First-principles data

Crystal  Symmetry  Method  DOS at E_F [per eV per atom]
IrNiSi  Pnma  r²SCAN  0.66
Pu2RbF8  C2/m  r2SCAN+U  0.75
Zn6Ga2Al  C2/m  r²SCAN  0.25
Ti5B2Se  I4/mcm  r²SCAN  0.70